Simulation summary

compound, space group, case, theory, remark, result
triclinic SnAu4Ag5, P-1, -, r2SCAN meta-GGA, -, n(Sn 5p) per atom summed over filled states 3.0; DOS-weighted average of E − EF over occupied Sn 5p states -3.91 eV
monoclinic Hg8CaSr3, Cm, -, r2SCAN meta-GGA, -, formation enthalpy -0.5 eV per atom
Mn6RhPt, P4/mmm, -, r2SCAN meta-GGA, -, unscreened Drude plasma energy 3.68 eV; lowest plasmon frequency 10.84 eV; negative of the ratio of the real to the imaginary part of the permittivity at 633 nm 0.04; solar absorptivity of the opaque material 42 %; daylight transmittance of a 10 nm film 16 %; average imaginary part of the interband relative permittivity (800–2500 nm) 25
triclinic C16H16N2O3S, P-1, -, r2SCAN+rVV10, -, n(N 2p) per atom summed over filled states 3.7; centroid of the occupied N 2p PDOS (E_VBM = 0) -6.42 eV; n(S 3p) per atom summed over filled states 4.4; centroid of the occupied S 3p PDOS (E_VBM = 0) -1.41 eV
orthorhombic GdSeO3Cl, Pnma, T = 300 K, r2SCAN meta-GGA, -, v_median of heat carriers along the axis of smallest κ 1.5 km/s; median phonon scattering time for heat-carrying modes in the direction of poorest heat conduction 8.0 ps
monoclinic Bi2Si2O7, C2/m, "interstitial H atom, Δμ at the growth limit of lowest defect ΔHf", r2SCAN with HSE06 band edges, further charges may be stable, formation energy in the +1 charge state with the Fermi level at the valence band maximum -1.52 eV; formation energy in the -1 charge state with the Fermi level at the valence band maximum 3.72 eV
melt-quenched amorphous Sb34P14Te52, -, -, r2SCAN+rVV10, a learned potential made the glass, high-frequency dielectric constant ε∞ 20.0; relative permittivity εr (static) 57.1
film of Ta2Ni(110) [I4/mcm] on TiSi2(010) [Fddd], -, -, r2SCAN+rVV10, -, W_sep 5.48 J/m2; shortest interatomic distance across the interface 2.28 Å; CPD -0.152 eV
rhombohedral Sr2K3P, R-3m, spin-orbit: if heavy, r2SCAN with the coupling to phonons, -, Sommerfeld constant from r2SCAN with any spin-orbit coupling correction included 10.44 mJ/(mol K²)
monoclinic AlGa2InO6, C2/c, T = 300 K, r2SCAN meta-GGA, -, lattice thermal conductivity κL in the a direction 10 W/m·K; lattice thermal conductivity along the b axis 12 W/m·K; κL along c 17 W/m·K
film of LuPO4(100) [I41/amd] on TiO2(110) [P42/mnm], -, -, r2SCAN+rVV10, -, W_sep 0.44 J/m2; shortest interatomic distance across the interface 2.24 Å; interface dipole Δ -0.31 eV
monoclinic PdAg2BaF6, C2/m, "Ba-site K, Δμ at the growth limit of lowest defect ΔHf", r2SCAN with HSE06 band edges, -, formation energy with the Fermi level at midgap -0.18 eV
Al2Ti5C3 MAX phase, -, -, r2SCAN meta-GGA, -, volume per atom 13 Å3/atom
orthorhombic Be4Se3S, Amm2, -, AFQMC, -, atomization energy per atom 4.136 eV per atom
Zr4Ru3Cu, Pmmm, -, r2SCAN meta-GGA, -, bulk elastic modulus 173 GPa
MnIr3, I4/mmm, -, r2SCAN meta-GGA, -, magnitude of the spin contribution to the manganese magnetic moment in the presence of SOC 3.51 μB
cubic Pd20Ca3Ge6, Fm-3m, -, r2SCAN meta-GGA, -, crystallographic density Dx 9.30 g/cm³; energy relative to competing phases -13 meV per atom; atomization energy per atom 4.44 eV per atom; total density of states (TDOS) at EF 0.38 per eV per atom
CrO(PO4), Cc, -, HSE06 hybrid DFT, -, magnitude of the largest Cr magnetic moment within atomic spheres 0.85 μB; magnitude of the largest O magnetic moment within atomic spheres 0.22 μB
CsTmZnTe3, Cmcm, Cs on Tm's site, r2SCAN+rVV10 with HSE06 band edges, further charges may be stable; 4f levels left out, (-/2-) defect level above the top of the valence band 0.77 eV; (-/2-) defect level below the bottom of the conduction band 1.31 eV
orthorhombic Ag2CaSiSe4, I222, -, HSE06 hybrid DFT, -, "computed smallest direct band-gap energy Eg,dir 1.31 eV; computed band gap with SOC 0.80 eV"
orthorhombic Lu2CsF8, Cmmm, -, r2SCAN meta-GGA, -, formation enthalpy -3.8 eV per atom
monoclinic C6H16GaNO, P21, -, r2SCAN+rVV10, -, principal component of the electric field gradient at the nitrogen site -6.06 ×10²¹ V/m²; ηQ(N) 0.61; magnitude of CQ(N) 3.00 MHz; max. NQR freq. (N) 2.70 MHz; principal component of the electric field gradient at the gallium site -15.7 ×10²¹ V/m²; ηQ(Ga) 0.86
triclinic SrZnVP2O8, P-1, -, r2SCAN+U shifted to the HSE06 gap, -, "E_onset (direct absorption, α = 1/μm) 4.90 eV; computed absorption edge offset above Eg 1.59 eV; E_onset (direct absorption, α = 10/μm) 5.75 eV; coefficient of direct absorption for 589 nm light 0.00 per μm; η_max of an ideal 0.5 μm thick solar cell (direct transitions only) 0.1 %"
Ag2AlBSe4, I-4, self-trapped hole, r2SCAN meta-GGA, no self-trapped carrier was found, self-trapping energy EST 0.00 eV